- orthorhombic O₃SrZr(0 1 0) (No. 62), outermost layer O, subsurface Zr, from the bulk band edges: r2SCAN surface ionization energy 5.97 eV
- CdGeN₂(1 1 0) (No. 122), outermost layer N, subsurface CdGe, from the bulk band edges: HSE06 surface ionization energy 6.40 eV
- β-GaLiO₂(1 0 0), outermost layer GaLiO2, subsurface GaLiO2, from the bulk band edges: r2SCAN surface ionization energy 7.07 eV
- CoIrMn₂Si₂Ti₂(1 0 0) (No. 115), outermost layer TiMnCoSi, subsurface TiMnIrSi, from the bulk band edges: HSE06 surface ionization energy 4.38 eV
- orthorhombic Ru₂Si₃(0 1 0), outermost layer Ru, subsurface 2 Si and Ru, from the bulk band edges: r2SCAN surface ionization energy 4.82 eV
- NbS₃-I(1 0 0) (No. 2), outermost layer S, subsurface S and Nb, from the bulk band edges: HSE06 surface ionization energy 5.08 eV
- Ag₂CdS₃SeSi(1 1 0) (No. 8), outermost layer half a layer of Cd, subsurface Se, from the bulk band edges: r2SCAN surface ionization energy 5.29 eV
- C₄H₅LiO₂(1 0 0) (No. 15), outermost layer H, subsurface HC, from the bulk band edges: HSE06 surface ionization energy 6.19 eV
- C₁₂H₁₂HoNaO₁₂(0 0 1) (No. 20), outermost layer 2 H (out of CH₂), subsurface O, O, O, C (out of CH₂) and H, from the bulk band edges: HSE06 (remark: 4f levels left out) surface ionization energy 6.77 eV
- HgS₂SeZn₂(112̄0) (No. 156), film 7.9 angstroms in thickness: PBEsol surface ionization energy 5.78 eV
- As₂Sr₃(0001) (No. 164), film 20.2 angstroms in thickness: PBEsol+D3(BJ) surface ionization energy 3.05 eV
- IrP3O9 (P-1), (001) surface, ending in half a plane of Ir over O, from the bulk band edges: r2SCAN surface ionization energy 6.84 eV
- Cl₃Ti(0 0 1) (No. 15), outermost layer 3 Cl, subsurface 2 Ti, pattern: 1 of 2 that end so, from the bulk band edges: r2SCAN+U+rVV10 surface ionization energy 6.59 eV
- RhBiSe (P213), (001) surface, 12.6 Å film: optB86b-vdW surface ionization energy 4.72 eV
- F₅V(0 0 1) (No. 62), outermost layer half a layer of F, subsurface F, from the bulk band edges: HSE06 surface ionization energy 12.02 eV
- Ni₃O₁₆P₄Sn(0 1 0) (No. 6), outermost layer O, subsurface O and NiSnP₂O₄, from the bulk band edges: r2SCAN surface ionization energy 7.37 eV
- monticellite (CaMgO₄Si), (1 0 0) surface plane, outermost layer Ca, subsurface 2 O, from the bulk band edges: HSE06 surface ionization energy 4.92 eV
- BaSe3 (P-421m), (101) surface, ending in Se over Ba, Se and Se, from the bulk band edges: HSE06 surface ionization energy 5.18 eV
- S₃Sb₂, 2D slab, uniaxial strain of -0.8% parallel to the shortest primitive vector: LDA ionization energy 5.59 eV
- B1 PbTe(2 1 0), outermost layer half a layer of PbTe, subsurface PbTe, from the bulk band edges: r2SCAN+rVV10 surface ionization energy 4.79 eV [experiment: PbTe (Fm-3m): surface ionisation energy = 5 eV (sum of gap and electron affinity)]
- Al₃Cl₁₂Y(101̄2) (No. 151), outermost layer Cl, subsurface Cl and 2 Cl, from the bulk band edges: HSE06 surface ionization energy 8.86 eV
- NbO₂(1 1 0) (No. 88), outermost layer O, subsurface O and Nb, from the bulk band edges: r2SCAN surface ionization energy 4.44 eV
- Cu₄S₃Sr(0 0 1) (No. 63), outermost layer SrS, subsurface Cu, from the bulk band edges: HSE06 surface ionization energy 3.81 eV
- AlPSSi (No. 156), 2D slab, 2 layers thick: r2SCAN+D3(BJ)-ATM (remark: doubtful) surface ionization energy 6.43 eV